{"compound": "ordered In0.5Al0.5As0.5Sb0.5", "space_group": "R3m, rhombohedral", "system": "Mg_In, substitution level 1/7", "method": "DFT-PBE", "a-axis length [Å]": 4.376, "average distance from the impurity site to the 4 nearest atoms [Å]": 2.680, "volume change per atom [%]": -0.938}
{"compound": "Ra2CuScO4", "space_group": "P4/mmm, tetragonal", "method": "a calculation of effective masses (r2SCAN on HSE06's structure, without spin-orbit coupling)", "minimum eigenvalue of the hole effective-mass tensor [m0]": 3.44, "m_h* along the heaviest direction [m0]": 5.38, "splitting between the top two valence bands at the VBM [eV]": 0.00, "minimum CB to CB+1 separation ΔE_min around the CBM [eV]": 0.98, "minimum energy spacing between the highest and second-highest valence bands near the band edge [eV]": 0.00}
{"compound": "WBeB", "space_group": "P6_3/mmc, hexagonal", "system": "wavelength: 633, thickness: 10", "method": "DFT-PBEsol", "chroma C*": 13, "solar absorptance of a flat surface [%]": 40, "T_vis (daylight, 10 nm thick film) [%]": 21, "hyperbolic bandwidth [eV]": 0.00, "reflectance contrast between polarisations at 633 nm [points]": 4}
{"compound": "lithium fluoroborate", "space_group": "P2_1, monoclinic", "method": "DFT-r2SCAN", "static ε_r": 5.9}